Calculated properties

DD-r²SCANH with spin-orbit coupling predicts that BaSr2Ti2O7 in #139 has a minimum direct energy gap less the fundamental gap with the dielectric-dependent hybrid DD-r²SCANH of 0.15 eV. DD-r²SCANH with spin-orbit coupling gives BiVO4 in #5 a minimum direct energy gap less the fundamental gap with the dielectric-dependent hybrid DD-r²SCANH of 0.19 eV.